DFT results

HfVSi2O7 [C2] by r²SCAN+U => mean Bader charge (Hf) 2.78 e, mean Bader charge (V) 1.58 e, mean Bader charge (Si) 3.34 e, mean Bader charge (O) -1.58 e
C$_{10}$H$_{8}$Cl$_{2}$N$_{2}$O$_{2}$ [Cc] by r²SCAN with spin–orbit coupling => valence spin splitting 0.00 meV, conduction spin splitting 0.00 meV
LaBa$_{2}$TlF$_{8}$ [I$\bar{4}$m2] by DFT (r2SCAN) => energy above hull 32 meV/atom, cohesive energy 5.31 eV/atom, density 5.59 g/cm³, formation energy with spin-orbit coupling -3.870 eV/atom
FeInNAs [R3m] by DFT (LDA) (remark: doubtful) => spin polarisation near the Fermi level -17.68 %
W$_{3}$Te$_{4}$ [P6$_{3}$/m], ε = +3% along [1$\bar{1}$00], all other strain components zero by PET-OMat-S (machine-learned potential) => lowest optical phonon at the zone centre (negative if imaginary) 41.60 cm⁻¹
TaN(10$\bar{1}$0) (P$\bar{6}$m2)/tetragonal GeO$_{2}$(100) by r²SCAN+rVV10 with HSE06 band edges (remark: this method failed a lab check: a barrier's change between two metals on one substrate) => electron barrier 0.90 eV, hole barrier 2.85 eV
TlGeBrF2 [P21/m] by r²SCAN+rVV10 => distance to the next valence band 0.31 eV
Al$_{2}$MgY$_{2}$ [Cmmm] by DFT (r2SCAN) => shear modulus 42.6 GPa, Young's modulus 103 GPa, Poisson ratio 0.20, density 3.54 g/cm³, hydrostatic bulk modulus 56.8 GPa, universal anisotropy index 0.98
BiSO(100) slab [I4/mmm], 7.8 Å thick by hybrid DFT (HSE06) => surface electron affinity 3.3 eV
GaIn$_{4}$La$_{5}$ [P4/mmm] by DFT (r2SCAN) => states at the Fermi level 0.44 per eV per atom
Fe$_{5}$O$_{3}$F$_{7}$ [P1] by r²SCAN+U => theoretical least direct gap 0.97 eV
Pt$_{2}$Sr$_{2}$Sb [C2/c] by r²SCAN+rVV10 => theoretical band gap 0.0 eV